Simulation summary

- amorphous 34.2Al2O3-38.9SiO2-26.8CaO (mol%): r²SCAN+rVV10 (remark: a learned potential made the glass) harmonic specific heat at 100 K 0.268 J/g·K, harmonic specific heat at 150 K 0.428 J/g·K, harmonic specific heat at 200 K 0.560 J/g·K, harmonic specific heat at 250 K 0.669 J/g·K, harmonic specific heat at 300 K 0.756 J/g·K, harmonic specific heat at 400 K 0.880 J/g·K
- amorphous Ge12Se50Te38: r²SCAN+rVV10 (remark: a learned potential made the glass) harmonic specific heat at 100 K 0.195 J/g·K, harmonic specific heat at 150 K 0.224 J/g·K, harmonic specific heat at 200 K 0.237 J/g·K, harmonic specific heat at 250 K 0.244 J/g·K, harmonic specific heat at 300 K 0.248 J/g·K, harmonic specific heat at 400 K 0.252 J/g·K
- amorphous 51.4Ta2O5-23.4Al2O3-12.1La2O3-13.1SiO2 (mol%): r²SCAN+rVV10 (remark: a learned potential made the glass) harmonic specific heat at 500 K 0.417 J/g·K, harmonic specific heat at 600 K 0.434 J/g·K
- amorphous Sb28Ge24Se25Te23: r²SCAN+rVV10 (remark: a learned potential made the glass) harmonic specific heat at 100 K 0.191 J/g·K, harmonic specific heat at 150 K 0.218 J/g·K, harmonic specific heat at 200 K 0.230 J/g·K, harmonic specific heat at 250 K 0.236 J/g·K, harmonic specific heat at 300 K 0.239 J/g·K, harmonic specific heat at 400 K 0.243 J/g·K
- amorphous Ge20S42Te38: r²SCAN+rVV10 (remark: a learned potential made the glass; the alloy has partly unmixed) harmonic specific heat at 100 K 0.206 J/g·K, harmonic specific heat at 150 K 0.250 J/g·K, harmonic specific heat at 200 K 0.275 J/g·K, harmonic specific heat at 250 K 0.290 J/g·K, harmonic specific heat at 300 K 0.300 J/g·K, harmonic specific heat at 400 K 0.311 J/g·K
- Fe61B20P19 glass: r2SCAN (remark: a learned potential made the glass) harmonic specific heat at 500 K 0.551 J/g·K, harmonic specific heat at 600 K 0.562 J/g·K
- amorphous Si0.79Zr0.16Al0.05O0.867N0.739: r²SCAN+rVV10 (remark: a learned potential made the glass) harmonic specific heat at 500 K 0.829 J/g·K, harmonic specific heat at 600 K 0.883 J/g·K
- amorphous 75.3SiO2-12.4ZrO2-9.3TiO2-3.1B2O3 (mol%): r²SCAN+rVV10 (remark: a learned potential made the glass) harmonic specific heat at 500 K 0.869 J/g·K, harmonic specific heat at 600 K 0.923 J/g·K